Calculated properties

Crystal  Space group  Theory  Result
Cu2HgGeS4  Fmm2  MACE-MPA-0 (machine-learned potential)  cell volume V 656.7 Å³; number of formula units Z 4; volume per atom 20.52 Å³
orthorhombic Na2Ca2(CO3)3  Amm2, No. 38  r²SCAN+rVV10  unit cell volume 377.9 Å³; number of atoms in the cell 32; volume per atom 11.81 Å³
trigonal FeIr3Ni2  P3m1, No. 156  DFT-PBE  volume of the unit cell (6 atoms) 76.97 Å³
monoclinic ordered Cd0.375Mg0.125Zn0.5S0.625Se0.375  Cm, No. 8  DFT-PBE  cell volume V (32 atoms) 765.9 Å³
rhombohedral MgSc2GeO6  R-3, No. 148  DFT-PBEsol  unit cell volume (hexagonal axes, Z = 3) 319.1 Å³
BiFeO3  R-3c  DFT-HSE06  cell volume (hexagonal axes) 358.5 Å³; number of atoms in the cell 30; volume per atom 11.95 Å³
rhombohedral ScSbSe2Te  R3m, No. 160  r²SCAN+D3(BJ)  conventional cell volume (hexagonal axes) 407.0 Å³; number of formula units Z 3
orthorhombic LiInF4  Pbcn, No. 60  r²SCAN+rVV10  conventional cell volume (24 atoms) 272.4 Å³
rhombohedral Sr3YIrO6  R-3c, No. 167  DFT-r2SCAN  unit-cell volume (hexagonal axes) 943.8 Å³; number of formula units Z 6; volume per atom 14.30 Å³
tetragonal RhSnSbO6  P42nm, No. 102  DFT-r2SCAN  cell volume V 206.5 Å³; number of atoms in the cell 18
SrV2O6  C2/m  DFT-r2SCAN  conventional cell volume 235.5 Å³; number of formula units Z 2; volume per atom 13.08 Å³
CsZnTlF4  I4mm  WC  cell volume (Z = 2) 252.0 Å³; volume per atom 18.00 Å³
orthorhombic Pb4IF7  Cmcm, No. 63  DFT-r2SCAN  conventional cell volume 915.4 Å³; number of atoms in the cell 48
W3ZrSe4Te4  P3m1  rev-vdW-DF2  unit cell volume 286.3 Å³; number of formula units Z 1
monoclinic CoSeCl  C2/m, No. 12  rVV10  conventional cell volume 231.5 Å³; number of formula units Z 4
monoclinic Zr2Ti2N3  C2/m, No. 12  DFT-r2SCAN  unit cell volume (14 atoms) 172.3 Å³; volume per atom 12.31 Å³